Calculated properties

When Pb2Na3Cl7 [Cm] is calculated with PBEsol, the calculated band gap is 3.8 eV.